Pb3ZrSn2O9 [Cmmm]
functional: SevenNet-0 (machine-learned potential)
unit cell volume: 431.3 Å³
number of formula units Z: 2
volume per atom: 14.38 Å³

sodium silver iodide NaAgI6 [P-1]
functional: PBEsol
unit cell volume: 327.2 Å³
number of formula units Z: 1

RuNi [P4/mmm]
functional: CHGNet 0.3.0 (machine-learned potential)
unit cell volume: 24.65 Å³
number of formula units Z: 1
volume per atom: 12.33 Å³

zirconium indium carbide Zr6InC [R-3]
functional: r²SCAN
unit cell volume (hexagonal axes): 505.4 Å³
number of formula units Z: 3

CHfNTi [P4/mmm]
functional: MACE-MPA-0 (machine-learned potential)
unit cell volume (Z = 1): 44.26 Å³
volume per atom: 11.07 Å³

Cs6OPo2 [P-3m1]
functional: MS-B86bl
unit cell volume (9 atoms): 442.0 Å³

O3TeZn [Pnma]
functional: r2SCAN+rVV10
unit cell volume: 240.2 Å³
number of formula units Z: 4

ordered Ga0.5Al0.5P [P6_3mc]
functional: r2SCAN+D3(BJ)
unit cell volume (8 atoms): 155.3 Å³